Calculated properties

Sr2SiSe2S2 [P21/m], electrons | r²SCAN + spin-orbit coupling | highest power factor over relaxation time (300 K) 7.3 ×10¹⁰ W/(m K² s) | highest power factor over relaxation time (600 K) 21 ×10¹⁰ W/(m K² s) | highest power factor over relaxation time (900 K) 36 ×10¹⁰ W/(m K² s)
TiFeCoGa [F$\bar{4}$3m, cubic], holes | r²SCAN + spin-orbit coupling (remark: The undoped crystal's own electrons and holes change the coefficient by 10 μV/K or more up to 10¹⁹ per cm³ at 300 K, up to 10²⁰ at 600 K and up to 10²⁰ at 900 K, and the second set's often at heavier doping and lower temperature too. Those values hang on the gap, and on giving electrons and holes the same relaxation time. HSE06 gives these bands a gap of 1.01 eV) | highest power factor over relaxation time (with a coefficient of at least 100 microvolt per K, 600 K) 14 ×10¹⁰ W/(m K² s)
HP-bismuth sesquioxide, electrons | r²SCAN + spin-orbit coupling | highest power factor over relaxation time (with a coefficient of at least 100 microvolt per K, 300 K) 2.4 ×10¹⁰ W/(m K² s) | highest power factor over relaxation time (with a coefficient of at least 100 microvolt per K, 600 K) 6.7 ×10¹⁰ W/(m K² s) | highest power factor over relaxation time (with a coefficient of at least 100 microvolt per K, 900 K) 18 ×10¹⁰ W/(m K² s)
Ge5Te4S [Imm2], electrons | r²SCAN + spin-orbit coupling (remark: The undoped crystal's own electrons and holes change the coefficient by 10 μV/K or more up to 10¹⁹ per cm³ at 600 K and up to 10²⁰ at 900 K, and the second set's often at heavier doping and lower temperature too. Those values, of which some even have their sign reversed, hang on the gap, and on giving electrons and holes the same relaxation time. r2SCAN usually makes a gap too narrow. HSE06 gives these bands a gap of 0.47 eV) | highest power factor over relaxation time (with a coefficient of at least 100 microvolt per K, 300 K) 9.5 ×10¹⁰ W/(m K² s)
alpha-germanium(II) selenide [Pnma, orthorhombic], electrons | HSE06 + spin-orbit coupling | highest power factor over relaxation time (300 K) 28 ×10¹⁰ W/(m K² s) | highest power factor over relaxation time (600 K) 67 ×10¹⁰ W/(m K² s) | highest power factor over relaxation time (900 K) 110 ×10¹⁰ W/(m K² s)
BaAg$_2$GeSe$_4$ [I222, orthorhombic], holes | r²SCAN + spin-orbit coupling (remark: The undoped crystal's own electrons and holes change the coefficient by 10 μV/K or more up to 10¹⁸ per cm³ at 600 K and up to 10¹⁹ at 900 K, and the second set's often at heavier doping and lower temperature too. Those values hang on the gap, and on giving electrons and holes the same relaxation time. r2SCAN usually makes a gap too narrow. HSE06 gives these bands a gap of 0.93 eV) | highest power factor over relaxation time (300 K) 2.6 ×10¹⁰ W/(m K² s) | highest power factor over relaxation time (600 K) 7.3 ×10¹⁰ W/(m K² s) | highest power factor over relaxation time (900 K) 13 ×10¹⁰ W/(m K² s)
AgMg$_2$GaS$_4$ [I$\bar{4}$2m, tetragonal], holes | HSE06 + spin-orbit coupling | highest power factor over relaxation time (300 K) 23 ×10¹⁰ W/(m K² s) | highest power factor over relaxation time (600 K) 33 ×10¹⁰ W/(m K² s) | highest power factor over relaxation time (900 K) 38 ×10¹⁰ W/(m K² s)
SrCuTeF [P4/nmm, tetragonal], electrons | HSE06 + spin-orbit coupling | highest power factor over relaxation time (300 K) 8.6 ×10¹⁰ W/(m K² s) | highest power factor over relaxation time (600 K) 34 ×10¹⁰ W/(m K² s) | highest power factor over relaxation time (900 K) 66 ×10¹⁰ W/(m K² s)
MgHg$_2$CdSe$_4$ [I$\bar{4}$2m, tetragonal], electrons | HSE06 + spin-orbit coupling | highest power factor over relaxation time (300 K) 1.2 ×10¹⁰ W/(m K² s) | highest power factor over relaxation time (600 K) 3.4 ×10¹⁰ W/(m K² s) | highest power factor over relaxation time (900 K) 6.1 ×10¹⁰ W/(m K² s)
Be$_4$Te$_3$Se [P$\bar{4}$m2, tetragonal], holes | r²SCAN + spin-orbit coupling | highest power factor over relaxation time (with a coefficient of at least 100 microvolt per K, 300 K) 5.1 ×10¹⁰ W/(m K² s)
BaPd(SO4)2 [C2/m], electrons | HSE06 + spin-orbit coupling | highest power factor over relaxation time (300 K) 20 ×10¹⁰ W/(m K² s) | highest power factor over relaxation time (600 K) 27 ×10¹⁰ W/(m K² s) | highest power factor over relaxation time (900 K) 31 ×10¹⁰ W/(m K² s)
CuP3O8 [C2/m], electrons | r²SCAN + spin-orbit coupling | highest power factor over relaxation time (300 K) 4.9 ×10¹⁰ W/(m K² s) | highest power factor over relaxation time (600 K) 15 ×10¹⁰ W/(m K² s) | highest power factor over relaxation time (900 K) 26 ×10¹⁰ W/(m K² s)
LaTiTaO$_6$ [C2, monoclinic], holes | HSE06 + spin-orbit coupling | highest power factor over relaxation time (300 K) 8.6 ×10¹⁰ W/(m K² s) | highest power factor over relaxation time (600 K) 16 ×10¹⁰ W/(m K² s) | highest power factor over relaxation time (900 K) 19 ×10¹⁰ W/(m K² s)
barium gallate [Ama2, orthorhombic], holes | HSE06 + spin-orbit coupling | highest power factor over relaxation time (300 K) 15 ×10¹⁰ W/(m K² s) | highest power factor over relaxation time (600 K) 20 ×10¹⁰ W/(m K² s) | highest power factor over relaxation time (900 K) 21 ×10¹⁰ W/(m K² s)
Sr$_2$GaGeN [P2$_1$/m, monoclinic], holes | HSE06 + spin-orbit coupling | highest power factor over relaxation time (300 K) 8.6 ×10¹⁰ W/(m K² s) | highest power factor over relaxation time (600 K) 25 ×10¹⁰ W/(m K² s) | highest power factor over relaxation time (900 K) 40 ×10¹⁰ W/(m K² s)
Ba$_7$SrTi$_8$O$_{24}$ [I4mm, tetragonal], holes | r²SCAN + spin-orbit coupling | highest power factor over relaxation time (300 K) 13 ×10¹⁰ W/(m K² s) | highest power factor over relaxation time (600 K) 27 ×10¹⁰ W/(m K² s) | highest power factor over relaxation time (900 K) 37 ×10¹⁰ W/(m K² s)
CsI [Fm-3m], electrons | HSE06 + spin-orbit coupling | highest power factor over relaxation time (300 K) 6.8 ×10¹⁰ W/(m K² s) | highest power factor over relaxation time (600 K) 25 ×10¹⁰ W/(m K² s) | highest power factor over relaxation time (900 K) 51 ×10¹⁰ W/(m K² s)
Ba$_3$Sc$_2$MoO$_9$ [P$\bar{3}$m1, trigonal], holes | r²SCAN + spin-orbit coupling | highest power factor over relaxation time (300 K) 27 ×10¹⁰ W/(m K² s) | highest power factor over relaxation time (600 K) 46 ×10¹⁰ W/(m K² s) | highest power factor over relaxation time (900 K) 54 ×10¹⁰ W/(m K² s)
ZnInGaSe$_2$S$_2$ [P1, triclinic], electrons | r²SCAN + spin-orbit coupling | highest power factor over relaxation time (with a coefficient of at least 100 microvolt per K, 900 K) 8.9 ×10¹⁰ W/(m K² s)
Ca$_3$SeO$_6$ [R$\bar{3}$, rhombohedral], holes | HSE06 + spin-orbit coupling | highest power factor over relaxation time (300 K) 16 ×10¹⁰ W/(m K² s) | highest power factor over relaxation time (600 K) 23 ×10¹⁰ W/(m K² s) | highest power factor over relaxation time (900 K) 23 ×10¹⁰ W/(m K² s)
Sr$_3$Ca$_3$As$_4$P$_2$ [P$\bar{6}$2m, hexagonal], electrons | r²SCAN + spin-orbit coupling (remark: The undoped crystal's own electrons and holes change the coefficient by 10 μV/K or more up to 10¹⁸ per cm³ at 600 K and up to 10¹⁹ at 900 K, and the second set's often at heavier doping and lower temperature too. Those values hang on the gap, and on giving electrons and holes the same relaxation time. r2SCAN usually makes a gap too narrow. HSE06 gives these bands a gap of 0.65 eV) | highest power factor over relaxation time (300 K) 17 ×10¹⁰ W/(m K² s) | highest power factor over relaxation time (600 K) 49 ×10¹⁰ W/(m K² s) | highest power factor over relaxation time (900 K) 85 ×10¹⁰ W/(m K² s)
Ba2PtH6 [Cmce], electrons | HSE06 + spin-orbit coupling | highest power factor over relaxation time (300 K) 16 ×10¹⁰ W/(m K² s) | highest power factor over relaxation time (600 K) 50 ×10¹⁰ W/(m K² s) | highest power factor over relaxation time (900 K) 83 ×10¹⁰ W/(m K² s)
Ag2HgSSnTe3 [Cm], hole-type charge carriers | r²SCAN + spin-orbit coupling (remark: The undoped crystal's own electrons and holes change the coefficient by 10 μV/K or more up to 10¹⁸ per cm³ at 300 K, up to 10¹⁹ at 600 K and up to 10²⁰ at 900 K, and the second set's often at heavier doping and lower temperature too. Those values, of which some even have their sign reversed, hang on the gap, and on giving electrons and holes the same relaxation time. r2SCAN usually makes a gap too narrow. HSE06 gives these bands a gap of 0.43 eV) | highest power factor over relaxation time (300 K) 12 ×10¹⁰ W/(m K² s) | highest power factor over relaxation time (600 K) 33 ×10¹⁰ W/(m K² s) | highest power factor over relaxation time (900 K) 52 ×10¹⁰ W/(m K² s)
La3BiO7 [Cmcm], electrons | HSE06 + spin-orbit coupling | highest power factor over relaxation time (300 K) 3.4 ×10¹⁰ W/(m K² s) | highest power factor over relaxation time (600 K) 8.9 ×10¹⁰ W/(m K² s) | highest power factor over relaxation time (900 K) 15 ×10¹⁰ W/(m K² s)